Calculated properties

## MgPt2 (Fd-3m)
r²SCAN results
unit cell volume: 413.0 Å³
number of formula units Z: 8
volume per atom: 17.21 Å³

## trigonal CoRu2Si6 (P-3m1)
PET-OMat-S (machine-learned potential) results
unit cell volume (9 atoms): 130.1 Å³